{"formula": "CaMg₂Cu₂Ge₂", "sg": "R-3m", "xc": "r²SCAN", "electric field gradient Vzz at Ge [×10²¹ V/m²]": 3.57, "Ge quadrupolar asymmetry parameter ηQ": 0.00, "unsigned quadrupole coupling constant (QCC) of Ge [MHz]": 16.9, "position of the highest-frequency peak in the germanium NQR spectrum [MHz]": 2.82}
{"formula": "ordered AuBr₀.₅I₀.₅", "case": "Zn-for-Au substitution (Zn_Au) in a sheet, Zn doping level: 12.5%", "xc": "WC", "remark": "doubtful", "WF [eV]": 3.91}
{"formula": "TlAgTcBr₆", "sg": "P312", "xc": "r2SCAN+rVV10", "shortest Tc–Br distance [angstrom]": 2.52, "shortest Ag–Br distance [angstrom]": 2.84, "shortest Tl–Br distance [angstrom]": 3.21}
{"formula": "Y₀.₆₆₇In₅.₃₃₃WO₁₂", "sg": "R-3", "case": "substitutionally disordered alloy", "xc": "r²SCAN", "ΔH_mix [meV/atom]": 5.7, "regular solution parameter Ω [eV per shared site]": 0.183, "D_calc [g/cm3]": 7.34, "departure of the cell volume from Vegard's law (positive if larger) [%]": 0.2}